intermetallic RuIrSn8 (C222); DFT (r2SCAN); theoretical density 8.87 g/cc; energy relative to competing phases 69 meV/atom; E_coh per atom 4.03 eV atom⁻¹; Fermi-level density of states 0.44 per eV per atom
Zn4Sn5Sb6Te (F-43m); r2SCAN+rVV10; theoretical density 5.71 g/cc; energy relative to competing phases 7 meV/atom; E_coh per atom 2.83 eV atom⁻¹
U4Co7B6 (Im-3m); DFT (r2SCAN); theoretical density 11.04 g/cc; E_coh per atom 5.58 eV atom⁻¹; Fermi-level density of states 0.526 per eV per atom
BiSc4O5 (bismuth scandium oxide) (I-4m2); DFT (r2SCAN); theoretical density 5.25 g/cc; energy relative to competing phases 162 meV/atom; E_coh per atom 6.43 eV atom⁻¹; Fermi-level density of states 0.09 per eV per atom
amorphous SbTeSe (atomic ratio Sb:Te:Se = 35:30:35); r2SCAN+rVV10 (remark: a learned potential made the glass); density (d) 5.492 g/cc; elastic modulus (E) 19.354 GPa; bond length averaged over all bonds 2.746 Å; energy of formation from the elements -0.097 eV atom⁻¹
amorphous Zr–Si–O (24 at.% Zr, 9.3 at.% Si and 66.7 at.% O); r2SCAN+rVV10 (remark: a learned potential made the glass); mass per unit volume 4.58 g/cc
Zn2SeCl2 (P-3m1); HSE06+D3; theoretical density 4.470 g/cc; ⟨d_NN⟩ 2.520 Å; length of lattice vector a 3.660 Å; lattice constant c 8.988 Å; ⟨d⟩ from the Se site to its 6 NNs 2.627 Å
Al5Sb3Te3 (Pmm2); DFT (r2SCAN); theoretical density 4.29 g/cc; energy relative to competing phases 11 meV/atom; E_coh per atom 3.34 eV atom⁻¹
amorphous Zn55In45 oxide; r2SCAN+rVV10 (remark: a learned potential made the glass); density (d) 6.195 g/cc; elastic modulus (E) 97.364 GPa; avg. CN of cations 4.768; bond length averaged over all bonds 2.073 Å; energy of formation from the elements -1.639 eV atom⁻¹
BeB10C4 (C2); DFT (r2SCAN); theoretical density 2.59 g/cc; energy relative to competing phases 140 meV/atom; E_coh per atom 6.42 eV atom⁻¹
silver metatitanate (C2/c); DFT (r2SCAN); theoretical density 6.48 g/cc
V2AgKTe2O12 (P-3); r2SCAN+U; theoretical density 4.67 g/cc; energy relative to competing phases 43 meV/atom